When In vacancy in Sr3In2P4 [Pnnm] is calculated with hybrid DFT (HSE06), the (2+/1+) double donor level above the valence band is 0.12 eV and the (2+/1+) double donor level below the conduction band is 1.21 eV.

When N on Al's site in InAlN2 [Pna21] is calculated with r2SCAN with HSE06 band edges, the (2+/1+) double donor level above the valence band is 0.95 eV, the (2+/1+) double donor level below the conduction band is 1.83 eV, the (1+/0) donor level above the valence band is 2.57 eV and the (1+/0) donor level below the conduction band is 0.21 eV.

When arsenic replacing sulfur (As_S) in Rb6InP3S14 [C2/c, No. 15] (8f site, fractional coordinates 0.13, 0.39, 0.24) is calculated with hybrid DFT (HSE06), the (1+/0) donor level above the valence band is 0.78 eV, the (1+/0) donor level below the conduction band is 2.28 eV, the (0/1-) acceptor level above the valence band is 1.80 eV and the (0/1-) acceptor level below the conduction band is 1.26 eV.

When a germanium-on-beryllium antisite defect (Ge_Be) in chalcopyrite BeGeAs2 is calculated with r2SCAN with HSE06 band edges (remark: further charges may be stable), the (2+/1+) double donor level above the valence band is 1.17 eV, the (2+/1+) double donor level below the conduction band is 0.13 eV, the (1+/0) donor level above the valence band is 1.26 eV and the (1+/0) donor level below the conduction band is 0.03 eV.